Crystal, Symmetry, Case, Theory, Remark, Result
Li2GeO3, Cmc2_1, lithium antisite on the germanium site, DD-RSH-CAM, -, (0/-) thermodynamic transition level above the valence band edge 4.92 eV; (0/-) thermodynamic transition level below the conduction band edge 3.18 eV; (-/2-) thermodynamic transition level above the valence band edge 6.25 eV; (-/2-) thermodynamic transition level below the conduction band edge 1.85 eV
ZnRh2O4, Fd-3m, chlorine substitutional on oxygen, r2SCAN with HSE06 band edges, -, (+/0) thermodynamic transition level above the valence band edge 2.27 eV; (+/0) thermodynamic transition level below the conduction band edge 0.63 eV; (0/-) thermodynamic transition level above the valence band edge 2.50 eV; (0/-) thermodynamic transition level below the conduction band edge 0.40 eV
melt-quenched amorphous Hf18.18Si18.18O45.45N18.18, -, "hydrogen at an interstitial site, mean across sites", r²SCAN, the same calculation in HSE06 failed its lab check in oxides; a learned potential made the glass, (+/0) thermodynamic transition level above the valence band edge 2.93 eV; (0/-) thermodynamic transition level above the valence band edge 1.47 eV; (+/-) thermodynamic transition level above the valence band edge 2.20 eV
Ba2TiSnO6, Fm-3m, iron substitutional on tin, r2SCAN with HSE06 band edges, further charges may be stable, (3+/2+) thermodynamic transition level above the valence band edge 0.80 eV; (3+/2+) thermodynamic transition level below the conduction band edge 3.68 eV; (2+/+) thermodynamic transition level above the valence band edge 1.01 eV; (2+/+) thermodynamic transition level below the conduction band edge 3.47 eV